{"formula": "RuYSb2", "sg": "P4/nmm, no. 129", "xc": "r2SCAN meta-GGA", "mean atoms-in-molecules (AIM) basin volume for Y [Å³]": 15.9, "mean atoms-in-molecules (AIM) basin volume for Ru [Å³]": 19.6, "mean atoms-in-molecules (AIM) basin volume for Sb [Å³]": 28.3}